First-principles data

Calculations on PbPuO4 (Pbcm) with r²SCAN yield an effective mass of electrons along the crystallographic b axis of 2.6 mₑ and a c-axis electron effective mass of 13 mₑ.
With r²SCAN, we obtain for Cs2Pb(SO4)2 (R-3m) an electron effective mass in the ab plane of 1.0 mₑ and a c-axis electron effective mass of 3.2 mₑ.
With r²SCAN, we obtain for Nb2O2(Se2O5)(SeO3)2 (Pc) an electron m* at 3° relative to the c axis of 0.78 mₑ, an effective mass of electrons along the crystallographic b axis of 5.5 mₑ and a conduction-band effective mass 3° off the bc-plane normal of 6.8 mₑ.
Calculations on CsAgSe (Cmcm) with r2SCAN+rVV10 yield a c-axis electron effective mass of 0.38 mₑ, a me* along a of 0.63 mₑ and an effective mass of electrons along the crystallographic b axis of 0.64 mₑ.